DFT results

Task: estimate the r²SCAN result for orthorhombic RhMo3V4 (Pmmm).
Answer: resistivity × MFP, worst axis 11.2 ×10⁻¹⁶ Ω m²